Simulation summary

When BeZn3S4 (P-43m) is calculated with TASK, the hole eff. mass (directional harmonic avg.) is 0.511 m_0.
When monoclinic H3 Li1 O2 (#12) (+0.75% biaxial strain in the (001) plane) is calculated with rev-vdW-DF2 (remark: doubtful), the hole eff. mass (directional harmonic avg.) is 3.446 m_0.
We ran rVV10 on beta-SnSe (+3% biaxial strain in the (001) plane, other dimensions held) (remark: doubtful) and found that its hole eff. mass (directional harmonic avg.) is 0.155 m_0. Experiment gives unstrained SnSe (orthorhombic, Pnma) a hole mass of 0.15 m_e (density-of-states).
When monoclinic Ag2 Cd1 S2 Se2 Si1 (#5) (-0.8% biaxial strain in the (001) plane) is calculated with r2SCAN meta-GGA, the hole eff. mass (directional harmonic avg.) is 1.006 m_0, the optical transition energy (median) is 5.491 eV, the E(ε) − E(0) is 0.621 meV atom⁻¹ and the average in-plane stress (tensile positive) is -0.481 GPa.
When Tl4AsP3S8Se8 (C2) is calculated with DFT (PBEsol), the hole eff. mass (directional harmonic avg.) is 0.510 m_0.
We ran DFT-LDA on hexagonal Ge1 I2 (#186) and found that its hole eff. mass (directional harmonic avg.) is 1.369 m_0.
When CuNCO (P21/m) (+0.75% biaxial strain in the (001) plane) is calculated with rev-vdW-DF2 (remark: doubtful: it relaxed to a cell whose proportions differ from the given one's by over 8%), the hole eff. mass (directional harmonic avg.) is 1.705 m_0, the E(ε) − E(0) is 0.012 meV atom⁻¹ and the average in-plane stress (tensile positive) is 0.144 GPa.
When trigonal Ba2 Pb1 Te3 (#164) is calculated with mBEEF (remark: doubtful), the hole eff. mass (directional harmonic avg.) is 0.640 m_0.